Computed values

When Cu$_2$YO$_4$ (C2/c, No. 15) is calculated with r2SCAN+U, the maximal altermagnetic spin-splitting energy is 0.15 eV, the mean altermagnetic spin-splitting energy ⟨ΔE⟩ is 0.032 eV and the altermagnetic (AM) stabilisation energy ΔE = min(E$_{non}$-AM) − min(E$_{AM}$) is 1.5 meV per magnetic atom.